Simulation summary

Sr2GeO4 (Pna21), O vacancy, site 4a at 0.25 0.51 0.36 by DD-RSH-CAM (remark: further charges may be stable) -> transition level ε(+2/0) measured from the VBM 4.53 eV, transition level ε(+2/0) measured down from the CBM 2.86 eV